[HSEsol+SOC] LiCu3TiTe4 (No. 215): unit cell volume (Z = 1) = 220.1 Å³
[DFT (r2SCAN)] NaCo2Ge2 (I4/mmm): cell volume (10 atoms) = 155.4 Å³
[DFT (r2SCAN)] La2Mg3N4 (No. 166): unit-cell volume (hexagonal axes) = 827.3 Å³, number of atoms in the cell = 54
[DFT (r2SCAN)] V6RhCu (No. 200): unit cell volume (8 atoms) = 104.6 Å³
[DFT (LDA)] MgHgSe2 (C2/m): unit cell volume (16 atoms) = 346.4 Å³, volume per atom = 21.65 Å³
[DFT (r2SCAN)] BaU2S5 (No. 14): cell volume = 767.7 Å³, number of formula units Z = 4
[DFT (r2SCAN)] Ca2Cu7Al3 (No. 10): volume of the unit cell (12 atoms) = 188.5 Å³
[HSE06+D3(BJ)] ZrNAt (No. 59): volume of the conventional unit cell (6 atoms) = 143.7 Å³
[r²SCAN+rVV10] CdZn4S5 (No. 160): volume of the unit cell (hexagonal axes) = 611.7 Å³, number of formula units Z = 3, volume per atom = 20.39 Å³
[DFT (PBEsol)] WRuNi2Ge2 (No. 99): unit-cell volume (Z = 1) = 78.72 Å³
[r²SCAN+rVV10] Li2CeBr2Cl4 (No. 12): volume of the unit cell (18 atoms) = 442.1 Å³
[MACE-MPA-0 (machine-learned potential)] Hf3TiC2N2 (No. 99): unit cell volume = 93.04 Å³, number of formula units Z = 1, volume per atom = 11.63 Å³
[DFT (r2SCAN)] Cs2KLuCl6 (Fm-3m): unit cell volume (Z = 4) = 1363 Å³
[DFT (r2SCAN)] La2Au3Zn (No. 69): unit-cell volume = 1144 Å³, number of atoms in the cell = 48
[DFT (PBEsol)] SnPb3CGe3 (No. 156): conventional cell volume (8 atoms) = 217.4 Å³
[PET-OMat-S+D3(BJ) (machine-learned potential)] Cd4ZnSe2Te3 (No. 160): unit cell volume (hexagonal axes) = 927.4 Å³, number of formula units Z = 3